Compound & Space group & System & Method & Remark & Result \\
\hline
monoclinic Ti₁₇O₂₄N₆ & C2 & - & r2SCAN+U & - & mean Bader charge (Ti) 2.29 e; mean Bader charge (O) -1.24 e; mean Bader charge (N) -1.54 e \\
AlAs0.5P0.5/AlAs0.375P0.625 on AlAs(110) & - & - & HSE06 + spin-orbit coupling & - & electron barrier from the first layer into the second -0.042 eV; hole barrier from the first layer into the second 0.029 eV; calculated first layer's gap 1.984 eV; calculated second layer's gap 1.970 eV \\
Mg(0001) on Ti-ended TiB2(0001) (aluminium diboride structure) & - & - & r2SCAN+rVV10 & - & work of separation 2.74 J/m²; work of adhesion (at most twice the metal's surface energy) 1.33 J/m²; contact angle 0 degrees; spacing 2.59 Å \\
tetragonal ThCr₂Si₂ & I4/mmm & - & r2SCAN meta-GGA & - & reflectance (450 nm) 51 %; reflectance (550 nm) 50 %; reflectance (633 nm) 50 %; reflectance (650 nm) 49 % \\
KNa2CoO4 & I-42m & - & r2SCAN+U & - & distance to the next valence band of its spin 0.00 eV \\
monoclinic Na₃YNp₂S₆ & C2/m & - & r2SCAN meta-GGA & - & mean Bader basin volume (Na) 9.5 Å³; mean Bader basin volume (Y) 14.6 Å³; mean Bader basin volume (Np) 20.9 Å³; mean Bader basin volume (S) 33.1 Å³ \\
triclinic NaZn₂(HPO₄)(PO₄) & P1̄ & - & r2SCAN+rVV10 & - & bulk modulus 49 GPa \\
PbCu2(SeO3)2Br2 & Cmcm & - & r2SCAN shifted to the HSE06 gap & - & refractive index at 589 nm (along a) 2.27; refractive index at 589 nm (along b) 2.23; refractive index at 589 nm (along c) 1.93 \\
LiSiON & Pca21 & at 300 K & r2SCAN meta-GGA & - & median speed (heat carriers along the best direction) 4.2 km/s; median lifetime (heat carriers along the best direction) 11 ps \\
rhombohedral Rb₃Bi₃UTe₈ & R3̄m & - & r2SCAN+rVV10 & - & sizes of spin moments (with spin-orbit coupling, U) 1.97 μB \\
monoclinic CuV₅O₁₂ & C2 & - & r2SCAN+U & - & energy above hull 23 meV/atom; density 3.56 g/cm³ \\
orthorhombic Ag₂HgSnSe₂S₂ & Fmm2 & - & r2SCAN + spin-orbit coupling & The undoped crystal's own electrons and holes change the coefficient by 10 μV/K or more up to 10¹⁹ per cm³ at 300 K, up to 10²⁰ at 600 K and up to 10²⁰ at 900 K, and the second set's often at heavier doping and lower temperature too. Those values, of which some even have their sign reversed, hang on the gap, and on giving electrons and holes the same relaxation time. r2SCAN usually makes a gap too narrow. HSE06 gives these bands a gap of 0.59 eV & undoped Seebeck coefficient (a, 300 K) -20 μV/K; undoped Seebeck coefficient (a, 600 K) 2 μV/K; undoped Seebeck coefficient (a, 900 K) 12 μV/K; undoped Seebeck coefficient (b, 300 K) -143 μV/K; undoped Seebeck coefficient (b, 600 K) -119 μV/K; undoped Seebeck coefficient (b, 900 K) -106 μV/K \\